Simulation summary

- CsZnBr3 [C2/m]: r2SCAN+rVV10 single-crystal elastic constant C11 16.4 GPa, single-crystal elastic constant C12 10.3 GPa, single-crystal elastic constant C13 8.9 GPa, single-crystal elastic constant C22 25.5 GPa, single-crystal elastic constant C23 12.5 GPa, single-crystal elastic constant C33 19.3 GPa
- CaAu3Ga2 [C2/m]: r2SCAN g(EF) 0.31 per eV per atom
- Li2BaSe2 [P-3m1]: WC (remark: doubtful) electron effective mass 0.66 m_e
- FeVF6 [R-3], calculated at 600 K: r2SCAN+U median free path of the heat carriers 6.1 nm, median speed of heat-carrying phonons 3.2 km/s, median lifetime of the phonons responsible for heat conduction 2.0 ps
- SrYIn2 [P4/mmm]: r2SCAN unscreened plasma frequency 4.56 eV, root mean square (RMS) electron velocity on the Fermi surface 6.49 ×10⁵ m/s, ρ·λ 16.5 ×10⁻¹⁶ Ω m², smallest intraband plasma frequency 4.55 eV, maximum Drude plasma frequency 4.59 eV, resistivity scaling figure of merit ρλ for the best axis 16.1 ×10⁻¹⁶ Ω m²
- Sr11In7 [Fm-3m]: r2SCAN mean on-site force constant Φii of Sr 37 N/m, mean on-site force constant Φii of In 50 N/m
- Ni3Zn2Al [P-3m1]: r2SCAN size of the Al NMR quadrupolar coupling CQ 0.731 MHz, highest Al NQR frequency 0.219 MHz
- ZnTaO3 [P-1]: HSE06 calculated band gap 2.7 eV
- Mg2Ir2In [Immm]: r2SCAN Ir 5d contribution to N(EF) in states per eV per Ir atom 0.53, In 5s contribution to N(EF) in states per eV per In atom 0.026, In 5p contribution to N(EF) in states per eV per In atom 0.20
- MgBe2P2 [P-3m1], (11-20) slab, slab thickness = 7.3 Å: WC calculated min. direct gap 1.654 eV
- ZrMo2Fe9 [R-3m]: r2SCAN Zr 4d contribution to N(EF) in states per eV per Zr atom 0.32, Mo 4d contribution to N(EF) in states per eV per Mo atom 0.95, Fe 3d contribution to N(EF) in states per eV per Fe atom 0.38
- ordered CdSnS0.5SeTe0.5 [Pmm2]: PBEsol lowest optical phonon frequency at Γ (imaginary shown as negative) -46.77 1/cm
- ZrNi15Zn4 [P4/mmm]: r2SCAN net magnetic moment μ 0.3 μB per atom
- Nb4InAlC2 [P-6m2]: r2SCAN superconducting energy gap 0.082 meV, London penetration length 54 nm, ξ 890 nm, γ (with electron-phonon mass enhancement) 12 mJ/(K² mol of formula units), spin-summed density of states at the Fermi energy 0.45 per eV per atom, ωp 4.3 eV
- WAl3 [C2/m]: r2SCAN V/N 15 Å^3/atom
- Hf3NbB4 [Amm2]: r2SCAN absorptive part ε2 of the interband dielectric function averaged from 800 to 2500 nm 14